Computed values

r²SCAN predicts that Ir<sub>3</sub>Cr (No. 221) has a volume of the conventional unit cell of 55.41 Å³, a number of atoms in the cell of 4 and a volume per atom of 13.85 Å³.

r2SCAN+rVV10 predicts that AgI<sub>2</sub> (No. 12) has a unit cell volume (Z = 4) of 435.2 Å³.

r2SCAN+rVV10 predicts that Ge4SSe2Te (Cm) has a conventional cell volume of 777.8 Å³ and a number of formula units Z of 4.

r²SCAN gives alpha-cesium perrhenate a volume of the unit cell (24 atoms) of 516.2 Å³.

r²SCAN gives Hf<sub>3</sub>O<sub>3</sub>N<sub>2</sub> (No. 63) a volume of the conventional unit cell of 446.4 Å³, a number of atoms in the cell of 32 and a volume per atom of 13.95 Å³.

GGA-PBEsol predicts that Ge<sub>3</sub>Si (No. 115) has a conventional cell volume of 87.94 Å³ and a number of formula units Z of 1.

PET-OMat-S (machine-learned potential) predicts that W<sub>4</sub>Ta<sub>5</sub> (No. 164) has a volume of the unit cell of 154.9 Å³, a number of formula units Z of 1 and a volume per atom of 17.21 Å³.

r²SCAN predicts that Pd<sub>8</sub>Co (No. 139) has a unit-cell volume of 263.3 Å³, a number of atoms in the cell of 18 and a volume per atom of 14.63 Å³.